[r²SCAN with spin–orbit coupling] SrP [No. 189] (remark: The undoped crystal's own electrons and holes change the coefficient by 10 μV/K or more up to 10¹⁹ per cm³ at 900 K, and the second set's often at heavier doping and lower temperature too. Those values hang on the gap, and on giving electrons and holes the same relaxation time. r2SCAN usually makes a gap too narrow. HSE06 gives these bands a gap of 1.12 eV): intrinsic thermopower at 600 K = -248 μV K⁻¹, intrinsic thermopower at 900 K = -189 μV K⁻¹
[r2SCAN] pyrite-type MgF2: highest infrared-active longitudinal optical mode frequency = 608 1/cm
[r2SCAN] Y2AuSi2 [No. 127]: reflection dip wavelength λ_dip = 650 nm, R_min at the reflectivity dip = 45 %
[r2SCAN] (101) CuZn2Au3Si2Te8 surface [No. 81]: surface energy = 0.23 J m⁻²
[r²SCAN with HSE06 band edges] SrCaSi [No. 62], P dopant on a Si site, growth conditions giving the lowest defect formation energy (remark: further charges may be stable): formation energy ΔE_f with the Fermi level at the center of the bandgap = -0.10 eV
[r2SCAN] PdCu3Zn4 [No. 139]: unscreened plasma energy of the conduction electrons = 7.78 eV, smallest eigenvalue of the unscreened plasma frequency tensor = 6.56 eV, lowest volume plasmon energy E_p = 12.53 eV, −ε′/ε″ (633 nm) = 4.8, solar absorptance of an opaque sample = 18 %, daylight transmission at 10 nm thickness = 56 %
[r2SCAN] LaZn2 [No. 74]: electron–phonon coupling constant λ = 0.99, percentage of the electron-phonon coupling constant λ from the three lowest branches = 43 %, superconducting transition temperature = 6.1 K, T_c (anisotropic) = 6.2 K, superconducting transition temperature from the McMillan formula = 6.2 K, superconducting transition temperature from the Allen–Dynes formula = 6.6 K
[PBEsol] In3BO3 [No. 176]: frequency of the lowest Γ-point optical mode (negative values denote imaginary frequencies) = 33.52 1/cm